Computed values

| compound | space group | functional | colour parameter L* | CIELAB a* | yellowness (b*) | chroma (C*ab) |
|---|---|---|---|---|---|---|
| Au2 Ba1 Sn1 Zn1 | #119 | r2SCAN meta-GGA | 83 | 1 | -2 | 2 |
| BaNiIn4 | Cmcm | r2SCAN meta-GGA | 84 | 0.00 | 3 | 3 |
| N2 Si1 Ti3 | #194 | r2SCAN meta-GGA | 83 | 1 | 8 | 9 |
| Mg1 Ni1 Pd1 Sn1 | #216 | r2SCAN meta-GGA | 68 | 1 | -15 | 15 |
| As2 Ca1 Ni4 | #136 | r2SCAN meta-GGA | 77 | -1 | 5 | 5 |
| CaY4In5 | P4/mmm | r2SCAN meta-GGA | 82 | -1 | -2 | 2 |
| LuY3S4 | C2/m | r2SCAN meta-GGA | 91 | -4 | 28 | 29 |
| Ga4 La1 Pd3 | #123 | r2SCAN meta-GGA | 84 | -1 | 12 | 12 |
| Ag8 Sc3 | #12 | r2SCAN meta-GGA | 77 | 1 | 6 | 7 |
| Sr3Pd3In | Cmcm | r2SCAN meta-GGA | 76 | 1 | 10 | 10 |
| Fe5 Mn2 V1 | #139 | r2SCAN meta-GGA | 79 | 1 | 1 | 1 |
| TaIr5Ga4 | P4/mmm | r2SCAN meta-GGA | 75 | 1 | 2 | 2 |
| Ta2 Te3 | #11 | r2SCAN+rVV10 | 67 | 4 | 0.00 | 4 |
| TaNbGaC | P-3m1 | r2SCAN meta-GGA | 74 | 1 | -1 | 2 |
| Au6 Ga1 Hf2 | #12 | r2SCAN meta-GGA | 77 | 2 | 2 | 2 |
| Ni5 Ta1 Zn4 | #123 | r2SCAN meta-GGA | 81 | 1 | 11 | 11 |
| ordered Zr0.5Ti0.5Se2 | #10 | r2SCAN+rVV10 | 69 | 4 | 17 | 18 |
| Ge3 Ir4 Sr2 Zn1 | #115 | r2SCAN meta-GGA | 79 | 0.00 | 1 | 1 |
| Pd1 Ta1 | #129 | r2SCAN meta-GGA | 79 | -3 | -1 | 3 |
| Bi4 Te1 Y5 | #71 | r2SCAN+rVV10 | 70 | -1 | 0.00 | 1 |
| Au1 Ir1 Pt2 | #166 | r2SCAN meta-GGA | 88 | 0.00 | 4 | 4 |
| Ag1 Se3 | #139 | r2SCAN meta-GGA | 90 | 3 | 0.00 | 3 |
| Cu4 Ni1 Sc1 | #216 | r2SCAN meta-GGA | 83 | 1 | 15 | 15 |
| Ni3Al5 | C2/c | r2SCAN meta-GGA | 82 | -1 | 4 | 4 |
| SnAs (tin arsenide) | #107 | r2SCAN+rVV10 | 83 | -3 | -4 | 5 |
| Mo1 Pt6 Rh1 | #12 | r2SCAN meta-GGA | 89 | 0.00 | 3 | 3 |
| Cu1 Sn1 V2 | #123 | r2SCAN meta-GGA | 77 | 0.00 | -1 | 1 |
| Ca3NiGa3Si2 | P-62m | r2SCAN meta-GGA | 81 | -3 | 7 | 8 |
| Hf3 Mg2 Zn2 | #65 | r2SCAN meta-GGA | 84 | -2 | 1 | 2 |
| Ga1 La2 N1 Sr1 | #123 | r2SCAN+rVV10 | 75 | 1 | 4 | 4 |
| Ca2 In1 Rh4 Sb3 | #115 | r2SCAN meta-GGA | 78 | -2 | 10 | 10 |
| Ag3 Zn1 | #123 | r2SCAN meta-GGA | 97 | -6 | 14 | 15 |